Computed values

| Crystal | Symmetry | Theory | Result |
|---|---|---|---|
| CuMnF₄ | P2₁/c, No. 14 | r2SCAN meta-GGA | volume of the unit cell (12 atoms) 146.2 Å³; volume per atom 12.18 Å³ |
| NiS2 | Pnnm | r2SCAN meta-GGA | cell volume 93.78 Å³; number of formula units Z 2 |
| Li₂ScCu₂Al | P3m1, No. 156 | DFT (PBE) | unit cell volume 283.3 Å³; number of atoms in the cell 18; volume per atom 15.74 Å³ |
| Pd2HfO5 | P2/m | r2SCAN meta-GGA | cell volume V (Z = 10) 941.6 Å³; volume per atom 11.77 Å³ |